LiSr8In14SbSe16S16 in Pm was studied in HSEsol, where its conventional cell volume equals 1498 Å³ and its number of formula units Z equals 1.

BaCaTe2 in R-3m was studied in r2SCAN meta-GGA, where its conventional cell volume (hexagonal axes) equals 456.4 Å³ and its number of formula units Z equals 3.

Within MACE-MPA-0 (machine-learned potential), Ta2CN in I41/amd is found to have a conventional cell volume (16 atoms) of 178.5 Å³.

V11Ir in Immm was studied in PET-OMat-S (machine-learned potential), where its conventional cell volume (24 atoms) equals 322.4 Å³.

Within rev-vdW-DF2, AuCNS in R3m is found to have a conventional cell volume (hexagonal axes, 12 atoms) of 252.9 Å³.

ordered KMgSb0.25As0.75 in I4mm was studied in DFT (PBEsol), where its conventional cell volume (24 atoms) equals 665.2 Å³ and its volume per atom equals 27.72 Å³.

LaYO4 in P1 was studied in r2SCAN meta-GGA, where its conventional cell volume equals 170.1 Å³, its number of atoms in the cell equals 12 and its volume per atom equals 14.18 Å³.

Within MACE-MPA-0 (machine-learned potential), ordered SrHf0.5Zr0.5O3 in Amm2 is found to have a conventional cell volume (20 atoms) of 291.1 Å³ and a volume per atom of 14.56 Å³.